Calculated properties

Task: estimate the HSE12s result for tetragonal In2Al2P3As (P-4m2) (same cell size and shape as In2Ga2P3As) (remark: without LO-TO splitting).
Answer: top optical phonon 431 cm⁻¹

Q: What does MACE-MPA-0 (machine-learned potential) give for Ga3AlAs2Sb2 (R3m)?
A: The lowest optical phonon at the zone centre (negative if imaginary) is 40.74 cm⁻¹.

Q: What does HSE06 hybrid DFT give for a neutral Bi vacancy in trigonal CaBi2O6 (P-31m) (27 atoms per supercell)?
A: The computed gap between filled and empty levels is 0.000 eV.

Q: What does r2SCAN+rVV10 give for monoclinic ammonium metaarsenite (P21/c)?
A: The elastic constant (C11) is 48.1 GPa, the elastic constant (C12) is 19.0 GPa, the elastic constant (C13) is 17.0 GPa, the elastic constant (C22) is 62.4 GPa, the elastic constant (C23) is 19.0 GPa and the elastic constant (C33) is 42.8 GPa.

Task: estimate the HSE06 hybrid DFT result for K6Zn3O (C2/m).
Answer: lowest optical phonon at the zone centre (negative if imaginary) 21.82 cm⁻¹

Task: estimate the r2SCAN + spin-orbit coupling result for CuAlSnSe4 (I-4) (remark: The undoped crystal's own electrons and holes change the coefficient by 10 μV/K or more up to 10¹⁸ per cm³ at 900 K, and the second set's often at heavier doping and lower temperature too. Those values hang on the gap, and on giving electrons and holes the same relaxation time. r2SCAN usually makes a gap too narrow. HSE06 gives these bands a gap of 1.52 eV).
Answer: undoped conductivity over relaxation time (600 K) 0.00082 ×10¹⁸ per Ω m s and undoped conductivity over relaxation time (900 K) 0.030 ×10¹⁸ per Ω m s

Task: estimate the r2SCAN+rVV10 result for tetragonal Cs2NaAuBr6 (I4/mmm).
Answer: field gradient Vzz (Cs) 3.58 ×10²¹ V/m², field gradient's asymmetry (Cs) 0.00, quadrupole coupling size (Cs) 0.297 MHz, highest NQR line (Cs) 0.064 MHz, field gradient Vzz (Na) -2.26 ×10²¹ V/m² and field gradient's asymmetry (Na) 0.00

Q: What does r2SCAN+rVV10 give for Os(0001) on a SnO2(110) substrate?
A: The spacing is 1.77 Å.

Task: estimate the r2SCAN+rVV10 and r2SCAN result for orthorhombic calcium selenogallate (Cccm).
Answer: electron Frohlich coupling 0.985, electron polaron binding 28 meV, electron polaron mass 0.43 m_e and mean longitudinal polar phonon 28 meV

Q: What does r2SCAN meta-GGA give for trigonal Li2Ca6Sc4O11 (P-3m1)?
A: The least plasma energy over polarisations is 0.65 eV, the ratio of the second-greatest to the greatest of the three principal plasma energies is 1, the share of sunlight that a flat surface absorbs is 68 %, the transmittance of daylight through a film 200 nm thick is 12 %, the plasmonic quality −ε1/ε2 at 555 nm is 0.00 and the reflectance at 555 nm is 6 %.

Q: What does DFT (PBEsol) give for monoclinic InGaAl2P4 (Cm) (-4.5% (001) biaxial strain, out-of-plane dimension fixed)?
A: The static permittivity is 11.2.

Task: estimate the r2SCAN meta-GGA result for tetragonal TiAgZn6 (P4/mmm).
Answer: hydrostatic bulk modulus 105 GPa